Simulation summary

r2SCAN+rVV10 run on molybdenum sulfide selenide (MoSeS) (space group P-6m2), T/K = 300 finished: cubic anharmonic force as a percentage of the harmonic force at classical thermal displacements = 12, 4ph percentage of the scattering rate of heat-carrying modes = 2, percentage of κ_lat carried by phonon coherences = 0.00
r2SCAN run on Zr3O (space group R-3c), T/K = 600 finished: cubic anharmonic force as a percentage of the harmonic force at classical thermal displacements = 19, 4ph percentage of the scattering rate of heat-carrying modes = 8, percentage of κ_lat carried by phonon coherences = 2
r2SCAN+U run on Sr3Ni2O6 (space group R-3c), T/K = 600 finished: cubic anharmonic force as a percentage of the harmonic force at classical thermal displacements = 21, 4ph percentage of the scattering rate of heat-carrying modes = 9, percentage of κ_lat carried by phonon coherences = 20
r2SCAN+rVV10 run on Ba2LaAlTe5 (space group Cmc21), at 300 K finished: cubic anharmonic force as a percentage of the harmonic force at classical thermal displacements = 21, 4ph percentage of the scattering rate of heat-carrying modes = 13, percentage of κ_lat carried by phonon coherences = 8
r2SCAN+rVV10 run on iron indium selenide (FeIn2Se4) (space group I-42m), T/K = 600 finished: cubic anharmonic force as a percentage of the harmonic force at classical thermal displacements = 29, 4ph percentage of the scattering rate of heat-carrying modes = 23, percentage of κ_lat carried by phonon coherences = 5
r2SCAN run on FeON (space group I4/mmm), at 300 K finished: cubic anharmonic force as a percentage of the harmonic force at classical thermal displacements = 18, 4ph percentage of the scattering rate of heat-carrying modes = 14, percentage of κ_lat carried by phonon coherences = 8
r2SCAN run on Ni2GaSeS2 (space group P1), T/K = 600 finished: cubic anharmonic force as a percentage of the harmonic force at classical thermal displacements = 30, 4ph percentage of the scattering rate of heat-carrying modes = 22, percentage of κ_lat carried by phonon coherences = 14
r2SCAN run on calcium thioaluminate (CaAl2S4) (space group Pnma), T/K = 600 finished: cubic anharmonic force as a percentage of the harmonic force at classical thermal displacements = 24, 4ph percentage of the scattering rate of heat-carrying modes = 9, percentage of κ_lat carried by phonon coherences = 24
r2SCAN run on NiCN2 (space group P63/mmc), at 600 K finished: cubic anharmonic force as a percentage of the harmonic force at classical thermal displacements = 22, 4ph percentage of the scattering rate of heat-carrying modes = 18, percentage of κ_lat carried by phonon coherences = 8
r2SCAN run on AgZn3(CO3)4 (space group C2), T/K = 600 finished: cubic anharmonic force as a percentage of the harmonic force at classical thermal displacements = 19, 4ph percentage of the scattering rate of heat-carrying modes = 21, percentage of κ_lat carried by phonon coherences = 44
r2SCAN run on YbBi2O4Cl (space group P4/mmm), at 600 K finished: cubic anharmonic force as a percentage of the harmonic force at classical thermal displacements = 21, 4ph percentage of the scattering rate of heat-carrying modes = 13, percentage of κ_lat carried by phonon coherences = 10
r2SCAN run on Na2BO2(OH) (space group Pnma), T/K = 300 finished: cubic anharmonic force as a percentage of the harmonic force at classical thermal displacements = 15
r2SCAN+U run on LuV2O6 (space group P-1), T/K = 300 finished: cubic anharmonic force as a percentage of the harmonic force at classical thermal displacements = 15, 4ph percentage of the scattering rate of heat-carrying modes = 6, percentage of κ_lat carried by phonon coherences = 10
r2SCAN run on RuSbO4 (space group P21/c), T/K = 600 finished: cubic anharmonic force as a percentage of the harmonic force at classical thermal displacements = 18, 4ph percentage of the scattering rate of heat-carrying modes = 7, percentage of κ_lat carried by phonon coherences = 2
r2SCAN run on La2OS2 (space group Cmc21), at 600 K finished: cubic anharmonic force as a percentage of the harmonic force at classical thermal displacements = 21, 4ph percentage of the scattering rate of heat-carrying modes = 14, percentage of κ_lat carried by phonon coherences = 23
r2SCAN run on praseodymium gallate (PrGaO3) (space group Pnma), T/K = 600 finished: cubic anharmonic force as a percentage of the harmonic force at classical thermal displacements = 20, 4ph percentage of the scattering rate of heat-carrying modes = 10, percentage of κ_lat carried by phonon coherences = 24
r2SCAN+rVV10 run on Ge2S3 (space group Pnma), T/K = 600 finished: cubic anharmonic force as a percentage of the harmonic force at classical thermal displacements = 22, 4ph percentage of the scattering rate of heat-carrying modes = 12, percentage of κ_lat carried by phonon coherences = 15
r2SCAN run on LiCaAlN2 (space group P21/c), T/K = 600 finished: cubic anharmonic force as a percentage of the harmonic force at classical thermal displacements = 20, 4ph percentage of the scattering rate of heat-carrying modes = 11, percentage of κ_lat carried by phonon coherences = 16
r2SCAN run on BaPdV2O8 (space group P-3), T/K = 600 finished: cubic anharmonic force as a percentage of the harmonic force at classical thermal displacements = 21, 4ph percentage of the scattering rate of heat-carrying modes = 20, percentage of κ_lat carried by phonon coherences = 31
r2SCAN run on Ho2O2Se (space group P-3m1), T/K = 600 finished: cubic anharmonic force as a percentage of the harmonic force at classical thermal displacements = 20, 4ph percentage of the scattering rate of heat-carrying modes = 11, percentage of κ_lat carried by phonon coherences = 2
r2SCAN run on ZnIr2Se4 (space group Fd-3m), T/K = 600 finished: cubic anharmonic force as a percentage of the harmonic force at classical thermal displacements = 20, 4ph percentage of the scattering rate of heat-carrying modes = 8, percentage of κ_lat carried by phonon coherences = 2
r2SCAN run on Y4N2S3 (space group C2/m), at 300 K finished: cubic anharmonic force as a percentage of the harmonic force at classical thermal displacements = 14, 4ph percentage of the scattering rate of heat-carrying modes = 6, percentage of κ_lat carried by phonon coherences = 1
r2SCAN+U run on vanadium dioxide (VO2) (space group Pnma), T/K = 600 finished: cubic anharmonic force as a percentage of the harmonic force at classical thermal displacements = 21, 4ph percentage of the scattering rate of heat-carrying modes = 21, percentage of κ_lat carried by phonon coherences = 11
r2SCAN+rVV10 run on K2MgSnTe4 (space group I-42m), T/K = 300 finished: cubic anharmonic force as a percentage of the harmonic force at classical thermal displacements = 22, 4ph percentage of the scattering rate of heat-carrying modes = 11, percentage of κ_lat carried by phonon coherences = 5